Calculations on Sb$_{24}$S$_{28}$Te$_{26}$Se$_{22}$ glass with r²SCAN+rVV10 (remark: a learned potential made the glass; its conductivities tend to be high) yield a 300 K min. thermal conductivity (Cahill-Pohl) of 0.27 W/(m·K), a high-temperature limit of the Cahill-Pohl minimum thermal conductivity of 0.27 W/(m·K), a longitudinal elastic wave speed of 2.33 km s⁻¹ and a shear wave speed of 1.24 km s⁻¹. Calculations on 64.6SiO$_{2}$–22B$_{2}$O$_{3}$–13.4ZrO$_{2}$ glass (mol%) with r²SCAN+rVV10 (remark: a learned potential made the glass; the cells have voids) yield a 300 K min. thermal conductivity (Cahill-Pohl) of 0.95 W/(m·K), a high-temperature limit of the Cahill-Pohl minimum thermal conductivity of 1.1 W/(m·K), a longitudinal elastic wave speed of 5.00 km s⁻¹ and a shear wave speed of 2.95 km s⁻¹. Calculations on Ge$_{20}$Sb$_{7}$S$_{50}$Te$_{23}$ glass with r²SCAN+rVV10 (remark: a learned potential made the glass; its conductivities tend to be high) yield a 300 K min. thermal conductivity (Cahill-Pohl) of 0.28 W/(m·K), a high-temperature limit of the Cahill-Pohl minimum thermal conductivity of 0.28 W/(m·K), a longitudinal elastic wave speed of 2.33 km s⁻¹ and a shear wave speed of 1.28 km s⁻¹. Calculations on Si$_{0.66}$Ca$_{0.21}$Y$_{0.13}$O$_{1.07}$N$_{0.437}$ glass with r²SCAN+rVV10 (remark: a learned potential made the glass) yield a 300 K min. thermal conductivity (Cahill-Pohl) of 1.2 W/(m·K), a high-temperature limit of the Cahill-Pohl minimum thermal conductivity of 1.4 W/(m·K), a longitudinal elastic wave speed of 6.51 km s⁻¹ and a shear wave speed of 3.60 km s⁻¹. Calculations on amorphous Y37Hf33Zr30 oxide with r²SCAN+rVV10 (remark: a learned potential made the glass) yield a 300 K min. thermal conductivity (Cahill-Pohl) of 0.96 W/(m·K), a high-temperature limit of the Cahill-Pohl minimum thermal conductivity of 1.1 W/(m·K), a longitudinal elastic wave speed of 5.38 km s⁻¹ and a shear wave speed of 2.75 km s⁻¹. With r²SCAN+rVV10, we obtain for Al$_{0.58}$Si$_{0.42}$O$_{0.684}$N$_{0.684}$ glass (remark: a learned potential made the glass) a 300 K min. thermal conductivity (Cahill-Pohl) of 1.5 W/(m·K), a high-temperature limit of the Cahill-Pohl minimum thermal conductivity of 2.0 W/(m·K), a longitudinal elastic wave speed of 8.60 km s⁻¹ and a shear wave speed of 4.85 km s⁻¹. With r²SCAN+rVV10, we obtain for 86.9Ta$_{2}$O$_{5}$–13.1SiO$_{2}$ glass (mol%) (remark: a learned potential made the glass) a 300 K min. thermal conductivity (Cahill-Pohl) of 0.73 W/(m·K), a high-temperature limit of the Cahill-Pohl minimum thermal conductivity of 0.78 W/(m·K), a longitudinal elastic wave speed of 3.81 km s⁻¹ and a shear wave speed of 2.20 km s⁻¹. With r²SCAN+rVV10, we obtain for Si$_{0.61}$Y$_{0.39}$O$_{1.451}$N$_{0.236}$ glass (remark: a learned potential made the glass) a 300 K min. thermal conductivity (Cahill-Pohl) of 1.1 W/(m·K), a high-temperature limit of the Cahill-Pohl minimum thermal conductivity of 1.3 W/(m·K), a longitudinal elastic wave speed of 6.00 km s⁻¹ and a shear wave speed of 3.23 km s⁻¹. Calculations on N$_{39}$H$_{31}$Si$_{30}$ glass (2.412 g/cm3) with r²SCAN+rVV10 (remark: a learned potential made the glass) yield a 300 K min. thermal conductivity (Cahill-Pohl) of 1.5 W/(m·K), a high-temperature limit of the Cahill-Pohl minimum thermal conductivity of 2.0 W/(m·K), a longitudinal elastic wave speed of 7.79 km s⁻¹ and a shear wave speed of 4.52 km s⁻¹. With r²SCAN+rVV10, we obtain for 83.7ZrO$_{2}$–16.3Ta$_{2}$O$_{5}$ glass (mol%) (remark: a learned potential made the glass) a 300 K min. thermal conductivity (Cahill-Pohl) of 0.96 W/(m·K), a high-temperature limit of the Cahill-Pohl minimum thermal conductivity of 1.1 W/(m·K), a longitudinal elastic wave speed of 5.30 km s⁻¹ and a shear wave speed of 2.68 km s⁻¹. Calculations on 56.2Ta$_{2}$O$_{5}$–43.8ZrO$_{2}$ glass (mol%) with r²SCAN+rVV10 (remark: a learned potential made the glass) yield a 300 K min. thermal conductivity (Cahill-Pohl) of 0.81 W/(m·K), a high-temperature limit of the Cahill-Pohl minimum thermal conductivity of 0.88 W/(m·K), a longitudinal elastic wave speed of 4.25 km s⁻¹ and a shear wave speed of 2.34 km s⁻¹. With r²SCAN+rVV10, we obtain for 61SiO$_{2}$–39MgO glass (mol%) (remark: a learned potential made the glass) a 300 K min. thermal conductivity (Cahill-Pohl) of 1.1 W/(m·K), a high-temperature limit of the Cahill-Pohl minimum thermal conductivity of 1.3 W/(m·K), a longitudinal elastic wave speed of 6.17 km s⁻¹ and a shear wave speed of 3.47 km s⁻¹. Calculations on 40.8Ta$_{2}$O$_{5}$–42.3GeO$_{2}$–16.9ZrO$_{2}$ glass (mol%) with r²SCAN+rVV10 (remark: a learned potential made the glass) yield a 300 K min. thermal conductivity (Cahill-Pohl) of 0.72 W/(m·K), a high-temperature limit of the Cahill-Pohl minimum thermal conductivity of 0.77 W/(m·K), a longitudinal elastic wave speed of 3.85 km s⁻¹ and a shear wave speed of 2.15 km s⁻¹. With r²SCAN+rVV10, we obtain for amorphous Si55P30K15 oxide (remark: a learned potential made the glass; the cells have voids) a 300 K min. thermal conductivity (Cahill-Pohl) of 0.85 W/(m·K), a high-temperature limit of the Cahill-Pohl minimum thermal conductivity of 0.94 W/(m·K), a longitudinal elastic wave speed of 4.70 km s⁻¹ and a shear wave speed of 2.78 km s⁻¹. With r²SCAN+rVV10, we obtain for 42.9Ta$_{2}$O$_{5}$–57.1ZrO$_{2}$ glass (mol%) (remark: a learned potential made the glass) a 300 K min. thermal conductivity (Cahill-Pohl) of 0.87 W/(m·K), a high-temperature limit of the Cahill-Pohl minimum thermal conductivity of 0.96 W/(m·K), a longitudinal elastic wave speed of 4.75 km s⁻¹ and a shear wave speed of 2.48 km s⁻¹. With r²SCAN+rVV10, we obtain for 88.3SnO$_{2}$–11.7Ga$_{2}$O$_{3}$ glass (mol%) (remark: a learned potential made the glass) a 300 K min. thermal conductivity (Cahill-Pohl) of 1.0 W/(m·K), a high-temperature limit of the Cahill-Pohl minimum thermal conductivity of 1.1 W/(m·K), a longitudinal elastic wave speed of 5.40 km s⁻¹ and a shear wave speed of 2.81 km s⁻¹.